Computed values

compound  symmetry  case  theory  result
VW2C2N  Amm2  -  PBEsol  isotropic aggregate VP 7.611 km s⁻¹; polycrystalline transverse sound velocity 4.633 km s⁻¹; θD^el 714.4 K
Y4ZnAl12  Im-3m  -  r²SCAN  reflectivity at 450 nm 66 %; reflectivity at 550 nm 67 %; reflectivity at 633 nm 65 %; reflectivity at 650 nm 65 %
C4H6O3  P21/c  -  HSE06  calculated energy band gap 7.84 eV
Hf3TaS5Te3  P3m1  -  optB88-vdW  V/N 24.8 Å3/atom
SrCa5O6  C2/m  conduction electrons  r2SCAN+SOC  thermopower S with 1e+18 carriers/cm³ at 300 K -528 μV/K; thermopower S with 1e+19 carriers/cm³ at 300 K -331 μV/K; thermopower S with 1e+20 carriers/cm³ at 300 K -150 μV/K; thermopower S with 1e+21 carriers/cm³ at 300 K -41 μV/K
Zn3SnGeTe5  R3m  -  r2SCAN with independent particles and HSE06's gap, at long wavelengths  long-wavelength birefringence in the independent-particle approximation 0.222; independent-particle refractive index in the long-wavelength limit 3.71
TiGeO4  I-4m2  +2.4% biaxial strain in the (001) plane, other dimensions held  HSEsol  calculated lowest direct band-gap energy E_dir 4.048 eV
Na4InBr5 (100)  I4/m  9.6 Å film  r2SCAN+D4  valence band maximum below the vacuum level 5.10 eV